Simulation summary

[PBE] Hf6Co8Pd7Ga8 in R3m (remark: another spin order may be lower): magnetic moment = 6.24 μB/formula unit
[r²SCAN+rVV10] CdGa2GeN4 in I-42m: magnetic moment = 0.00 μB/formula unit
[r2SCAN] geikielite (MgTiO3) in R-3: magnetic moment = 0.00 μB/formula unit
[r2SCAN] W5Mo in #65: magnetic moment = 0.00 μB/formula unit